Simulation summary

Formula, Symmetry, Functional, Remark, Total magnetic moment [μB/formula unit]
HgNi8O9, R-3m, r2SCAN+U, -, 0.00
AlZn2AgSe4, "I-42m, no. 121", r2SCAN, -, 0.00
OsRb3S4, "I4/mmm, no. 139", r2SCAN, another spin order may be lower, 1.10
MnCr2CuN, P4/mmm, HSE06, another spin order may be lower, 11.07
L10 NiFe, -, PBEsol, -, 3.22
Co2Ni3, "Cmmm, no. 65", AM05, another spin order may be lower, 5.25
michenerite (PdBiTe), -, r2SCAN, -, 0.00
SnCo4P, "P-6m2, no. 187", PBE, another spin order may be lower, 1.44
Ba16RhZr3Ti12O48, R3m, r2SCAN, the magnetic order is undecided, 1.00
V4Bi2O11, "C2/m, no. 12", r2SCAN, another spin order may be lower, 1.05
LaBeZrN3, Cmcm, PBE, -, 0.00
Fe5Si3, "Cmmm, no. 65", LDA, other calculations of this phase find no net moment, 3.8
MgCaPCl, "P-3m1, no. 164", HSE06, -, 0.00
BiCeTl2Se4, "P2/m, no. 10", r2SCAN+rVV10, -, 1.00
HoRh2B2C, I4/mmm, r2SCAN, not the ground state, 4.01
Au12Cu3Pt4, "R3, no. 146", r2SCAN, -, 0.00